Calculated properties

With vdW-DF3-opt2, we obtain for TiHgO3 (space group R-3) a unit cell volume (hexagonal axes) of 375.4 Å³, a number of formula units Z of 6 and a volume per atom of 12.51 Å³.
Calculations on Co4TaZr (space group F-43m) with DFT (r2SCAN) yield a volume of the conventional unit cell (24 atoms) of 320.6 Å³.
Calculations on Ba2SbCl (space group P21/c) with r2SCAN+rVV10 yield a conventional cell volume (Z = 4) of 625.8 Å³ and a volume per atom of 39.11 Å³.
With MEAM (force field), we obtain for CoFe8 (space group I4/mmm) a volume of the unit cell (Z = 2) of 210.4 Å³.
Calculations on Pt (space group Im-3m) with SCAN yield a unit cell volume of 29.96 Å³, a number of atoms in the cell of 2 and a volume per atom of 14.98 Å³.
With DFT (r2SCAN), we obtain for AgTe2O6 (space group P-31m) a volume of the conventional unit cell of 128.3 Å³ and a number of formula units Z of 1.
Calculations on Pd2NbTa (space group P4mm) with rev-vdW-DF2 yield a unit cell volume of 65.98 Å³ and a number of formula units Z of 1.
With DFT (r2SCAN), we obtain for SnHgCu2Se2S2 (space group C2) a conventional cell volume (Z = 2) of 367.2 Å³.
With SevenNet-l3i5 (machine-learned potential), we obtain for Ta2CrFe3 (space group R-3m) a volume of the conventional unit cell (hexagonal axes) of 236.3 Å³, a number of formula units Z of 3 and a volume per atom of 13.13 Å³.
Calculations on In2C (space group P2) with DFT (r2SCAN) yield a conventional cell volume (Z = 24) of 1552 Å³.
With r2SCAN+rVV10, we obtain for KB2F7 (space group C2) a volume of the unit cell (20 atoms) of 269.8 Å³.
With DFT (PBE), we obtain for ordered W0.5Mo0.5 (space group R-3m) a unit-cell volume (hexagonal axes) of 98.50 Å³, a number of atoms in the cell of 6 and a volume per atom of 16.42 Å³.